DFT results

r²SCAN gives orthorhombic PtSnS (100) in Pca2_1 (terminated by SnS over Pt) an ESS − EV (filled surface states) of 0.47 eV, a depth of empty surface states below the conduction band minimum of 0.17 eV and an isotropic surface stress f (tensile positive) of -0.6 N/m. r2SCAN, for its lowest face predicts that cubic Ti4C3N in Pm-3m has a surface formation energy per unit area of 1.67 J m-2 and a work function Φ of 3.87 eV. r²SCAN predicts that tetragonal KRbO in P4/nmm has a calculated direct band gap of 2.064 eV. r²SCAN predicts that Sc2Te3 in R-3c (remark: without LO-TO splitting) has a highest-frequency Γ mode without LO–TO splitting of 262 cm^-1.